Calculated properties

Ca2MgZn16 in R3m by r²SCAN => CIE L* 87, CIELAB a* -1, b* (CIELAB color) -2, chroma C* 3
YAuSb in P6_3/mmc by r²SCAN => CIE L* 77, CIELAB a* -1, b* (CIELAB color) 1, chroma C* 1
ScCoIr2B2 in Cmmm by r²SCAN => CIE L* 77, CIELAB a* -1, b* (CIELAB color) 3, chroma C* 3
Sc2IrGe in P2_1/m by r²SCAN => CIE L* 76, CIELAB a* -1, b* (CIELAB color) 4, chroma C* 4
Ca6Mg5Al in Immm by r²SCAN => CIE L* 82, CIELAB a* -3, b* (CIELAB color) 2, chroma C* 4
Y2Cu4Zn3Al in P-4m2 by r²SCAN => CIE L* 86, CIELAB a* -1, b* (CIELAB color) 25, chroma C* 25
In6Ga2Bi in C2/m by r²SCAN => CIE L* 94, CIELAB a* 0.00, b* (CIELAB color) 0.00, chroma C* 0.00
Ag2AuGeSe4 in I-4 by r²SCAN+rVV10 => CIE L* 53, CIELAB a* 6, b* (CIELAB color) -3, chroma C* 7
Sc2SnS in R-3m by r²SCAN => CIE L* 80, CIELAB a* -2, b* (CIELAB color) 8, chroma C* 8
Ca3AgAl8 in R3m by r²SCAN => CIE L* 83, CIELAB a* 1, b* (CIELAB color) -1, chroma C* 1
Y2Rh2Cu in C2/c by r²SCAN => CIE L* 78, CIELAB a* 0.00, b* (CIELAB color) 1, chroma C* 1
TiMo in Amm2 by r²SCAN => CIE L* 80, CIELAB a* 1, b* (CIELAB color) 2, chroma C* 3
MoRh5Ga4 in P4/mmm by r²SCAN => CIE L* 78, CIELAB a* 0.00, b* (CIELAB color) 2, chroma C* 2
IrGa2Al6 in P-62m by r²SCAN => CIE L* 85, CIELAB a* 0.00, b* (CIELAB color) -1, chroma C* 1
Cu2AgAl in Pmmn by r²SCAN => CIE L* 88, CIELAB a* 2, b* (CIELAB color) 38, chroma C* 38
ZrGa2 in Cmmm by r²SCAN => CIE L* 78, CIELAB a* 1, b* (CIELAB color) -1, chroma C* 2
Hf4N3 in I4/mmm by r²SCAN => CIE L* 77, CIELAB a* 5, b* (CIELAB color) 8, chroma C* 9
Ru4Ir3 in P63/m by r²SCAN => CIE L* 86, CIELAB a* -2, b* (CIELAB color) -3, chroma C* 3
Ca4Pt3Bi8 in P-4m2 by r²SCAN+rVV10 => CIE L* 85, CIELAB a* -1, b* (CIELAB color) 18, chroma C* 18
Pd6CuAg in P4/mmm by r²SCAN => CIE L* 85, CIELAB a* 1, b* (CIELAB color) 3, chroma C* 3
Mg3Ag7In2 in I4/mmm by r²SCAN => CIE L* 82, CIELAB a* -2, b* (CIELAB color) -8, chroma C* 9
CaZnSb2 in Pnma by r²SCAN+rVV10 => CIE L* 69, CIELAB a* 5, b* (CIELAB color) -13, chroma C* 14
La4SbAsTe2 in P2/m by r²SCAN+rVV10 => CIE L* 61, CIELAB a* -3, b* (CIELAB color) -2, chroma C* 4
Pd4Si in P4/nbm by r²SCAN => CIE L* 80, CIELAB a* 2, b* (CIELAB color) 6, chroma C* 6